At the HSE06 with r²SCAN's spin-orbit shift level, an yttrium oxyiodide/MoSi₂N₄ van der Waals heterostructure shows a calculated E_g(bottom layer) of 2.40 eV and a calculated E_g(top layer) of 4.44 eV.

At the HSE06 with r²SCAN's spin-orbit shift level, a gallium selenide/hafnium disulfide van der Waals heterostructure shows a calculated E_g(bottom layer) of 2.007 eV and a calculated E_g(top layer) of 2.983 eV.

According to HSE06 with r²SCAN's spin-orbit shift, SnS on Mo0.75W0.25Se2 has a calculated E_g(bottom layer) of 1.78 eV and a calculated E_g(top layer) of 2.13 eV.

At the HSE06 with r²SCAN's spin-orbit shift level, a MoTeSe/tungsten diselenide van der Waals heterostructure shows a calculated E_g(bottom layer) of 1.720 eV and a calculated E_g(top layer) of 1.592 eV.